Computed values

Pd5FeSb (P4/mmm) was studied in AM05, where its density of states N(E) averaged over approximately EF ± 0.4 eV equals 0.554 states/eV per atom and its max. atomic spin moment ms equals 3.327 μB. Within TM, MoRh2O6 (P4_2/mnm) is found to have a density of states N(E) averaged over approximately EF ± 0.4 eV of 0.366 states/eV per atom. Within HSEsol, the point defect Pt(Co) (site 5 of 8) in AgNiCo8 (P3m1) (12.5% Pt-doped) (remark: doubtful: the cell isn't fully relaxed) is found to have a density of states N(E) averaged over approximately EF ± 0.4 eV of 0.311 states/eV per atom, a spin polarization near the Fermi level of -25.09 %, a cell spin magnetic moment of 15.25 μB and a max. atomic spin moment ms of 2.219 μB. Within HSE, Al9NbTaHf (Fmm2) is found to have a density of states N(E) averaged over approximately EF ± 0.4 eV of 0.199 states/eV per atom. A neutral Ir-on-Hf antisite in HfIr3B4 (P63/m) (32-atom cell) was studied in rev-vdW-DF2, where its density of states N(E) averaged over approximately EF ± 0.4 eV equals 0.263 states/eV per atom. Within GGA-PBEsol, the point defect Au(Ag) in TlAgO2 (R-3m) (11.1% Au-doped) is found to have a density of states N(E) averaged over approximately EF ± 0.4 eV of 0.304 states/eV per atom. Within GGA-PBEsol, ordered CaMg1.5Zn0.5 (R-3m) is found to have a density of states N(E) averaged over approximately EF ± 0.4 eV of 0.656 states/eV per atom. Within r2SCAN+rVV10, the neutral point defect Si(Mo) in Ni2MoSi2 (P4/mbm) (calculated in a cell of 30 atoms) is found to have a density of states N(E) averaged over approximately EF ± 0.4 eV of 0.269 states/eV per atom. ordered Al0.5Ga0.5 (Cm) was studied in DFT-LDA, where its density of states N(E) averaged over approximately EF ± 0.4 eV equals 0.244 states/eV per atom. Ca4Sr4Ba5 (P-1) was studied in vdW-DF2, where its density of states N(E) averaged over approximately EF ± 0.4 eV equals 1.227 states/eV per atom. Within mBEEF, ordered V3As0.5P0.5 (Pm-3) is found to have a density of states N(E) averaged over approximately EF ± 0.4 eV of 0.706 states/eV per atom. The neutral point defect Hf(Ti) in Ti2WHfO8 (Cmmm) (calculated in a cell of 24 atoms) was studied in GGA-PBEsol, where its density of states N(E) averaged over approximately EF ± 0.4 eV equals 0.486 states/eV per atom. Sn3Ge2CPb2 (R3m) was studied in rev-vdW-DF2, where its density of states N(E) averaged over approximately EF ± 0.4 eV equals 0.278 states/eV per atom. Within GGA-PBEsol, Pd3Se (Cmcm) is found to have a density of states N(E) averaged over approximately EF ± 0.4 eV of 0.619 states/eV per atom and a maximum zone-centre phonon frequency ω_max of the modelled cell of 264.6 1/cm. Within r²SCAN, Zr4NO (I4_1md) (remark: doubtful: the average over energy may be far from the value at the Fermi level itself, and can even change the other way) is found to have a density of states N(E) averaged over approximately EF ± 0.4 eV of 0.454 states/eV per atom. LiZrPdTl (P-43m) was studied in AM05, where its density of states N(E) averaged over approximately EF ± 0.4 eV equals 0.340 states/eV per atom. Within r2SCAN+SOC, the point defect Ag(Al) in L21 AlCu2Ti (site fraction 1/8) is found to have a density of states N(E) averaged over approximately EF ± 0.4 eV of 0.369 states/eV per atom. The neutral point defect V(Cu) (next to 3 Al and 8 Cu) in Al3Cu7Ru2 (P3m1) (calculated in a cell of 36 atoms) was studied in r²SCAN, where its density of states N(E) averaged over approximately EF ± 0.4 eV equals 0.471 states/eV per atom. Ga6PNSb4 (C222) was studied in optB88-vdW, where its density of states N(E) averaged over approximately EF ± 0.4 eV equals 0.201 states/eV per atom. Within r²SCAN, VTa3Hf2C6 (P3m1) is found to have a density of states N(E) averaged over approximately EF ± 0.4 eV of 0.291 states/eV per atom. Sn2AlAg3Sr6 (C2) (uniaxially strained by -1% along [001]) was studied in AM05, where its density of states N(E) averaged over approximately EF ± 0.4 eV equals 0.696 states/eV per atom. Within HSE, the point defect Nb(Ta) in WTaGe (P31m) (site fraction 1/9) is found to have a density of states N(E) averaged over approximately EF ± 0.4 eV of 0.288 states/eV per atom. Ni2RhTa (P4/mmm) was studied in r²SCAN, where its density of states N(E) averaged over approximately EF ± 0.4 eV equals 0.452 states/eV per atom, its Hill-averaged shear modulus GH equals 124.2 GPa, its modulus of elasticity (Hill average) equals 320.7 GPa, its C11 equals 386.3 GPa, its C12 equals 212.7 GPa and its C13 equals 184.7 GPa. FeCrB8 (Pmn2_1) (P = 8 GPa) was studied in SG4, where its density of states N(E) averaged over approximately EF ± 0.4 eV equals 0.236 states/eV per atom.